r2SCAN predicts that a dilute N solute on O's site in SrRuO3 (space group I4/mcm) has an enthalpy of solution at saturation of 0.64 eV and a volume difference relative to the pure host of -0.4 Å³ per solute atom.
r2SCAN gives dilute B substituting for Si in Ru5Si3 (ruthenium silicide) (space group Pbam, no. 55) an enthalpy of solution at saturation of 0.74 eV and a volume difference relative to the pure host of -3.4 Å³ per solute atom.
r2SCAN gives a dilute Cu impurity in Hf3TiN4 (hafnium titanium nitride) (space group Pm-3m, no. 221) (remark: it replaces Ti) an enthalpy of solution at saturation of 0.98 eV and a volume difference relative to the pure host of 0.5 Å³ per solute atom.
r2SCAN+rVV10 predicts that a dilute Co impurity in Eu3InO (europium indium oxide) (space group Pm-3m, no. 221) (remark: it replaces In) has an enthalpy of solution at saturation of 0.73 eV, a volume difference relative to the pure host of -6.8 Å³ per solute atom and a magnetic moment m of the solute of -1.8 Bohr magnetons.